Simulation summary

| Crystal | Space group | Theory | Permittivity at 633 nm (ε1) | Permittivity at 633 nm (ε2) |
|---|---|---|---|---|
| Mg6In5Bi | Immm | r2SCAN | -24 | 21 |
| tetragonal NbPd6In | P4/mmm | r2SCAN | 7.9 | 41 |
| orthorhombic SrCaCuTe3 | Cmcm | r2SCAN+rVV10 | 3.6 | 0.67 |
| rhombohedral Mg2SnN | R-3m | r2SCAN | -7.3 | 6.9 |
| trigonal Ag7Ga2 | P-31m | r2SCAN | -22 | 12 |
| rhombohedral SrCo2Si | R-3m | r2SCAN | -3.4 | 15 |
| rhombohedral Nb2InB | R-3m | r2SCAN | 6.5 | 20 |
| La3Ni3Sb4 | I-43d | r2SCAN | 9.9 | 14 |
| La8Ag2In | C2/m | r2SCAN | -12 | 22 |
| tetragonal Ba2Zn4InSn3 | P-4m2 | r2SCAN | 6.7 | 22 |
| monoclinic Ca4RhPd | C2/c | r2SCAN | -5.2 | 11 |
| tetragonal SrCuSb | I41md | r2SCAN+rVV10 | 10 | 20 |
| orthorhombic CaMg2Pd | Cmcm | r2SCAN | -13 | 6.8 |
| tetragonal Ba2Au7Sn | P-4m2 | r2SCAN | -7.3 | 13 |
| orthorhombic YIr2In5 | Immm | r2SCAN | 2.8 | 19 |
| tetragonal RhPt5Zn4 | P4/mmm | r2SCAN | -6.1 | 19 |
| Sc4PdZn2Al | R-3m | r2SCAN | -0.81 | 16 |
| orthorhombic Ni2Au2In | Imma | r2SCAN | -4.0 | 17 |
| SrMg2PtAu | I4mm | r2SCAN | -8.5 | 14 |
| orthorhombic ThRu2B2 | Fddd | r2SCAN | 9.0 | 26 |
| LaNi3B | Imma | r2SCAN | -6.6 | 24 |
| orthorhombic In5Ge | Cmmm | r2SCAN | -40 | 21 |
| monoclinic CaSc4Se5 | C2/m | r2SCAN | -2.6 | 2.7 |
| hexagonal Ti4SbAsN2 | P-6m2 | r2SCAN | -0.25 | 21 |
| rhombohedral Sc4CuZnAl2 | R-3m | r2SCAN | -0.87 | 21 |
| tetragonal NbNi6In | P4/mmm | r2SCAN | -13 | 28 |
| monoclinic Ni4GeSi3 | P21/m | r2SCAN | 7.3 | 22 |
| cubic ErCu4Au | F-43m | r2SCAN | 3.9 | 11 |
| hexagonal Pd2PTe2 | P63/mmc | r2SCAN+rVV10 | -11 | 20 |
| cubic CuZnSn | F-43m | r2SCAN | 0.60 | 13 |
| hexagonal LaMg2Cu9 | P63/mmc | r2SCAN | -12 | 10 |
| orthorhombic HoRuGe | Pnma | r2SCAN | 2.2 | 17 |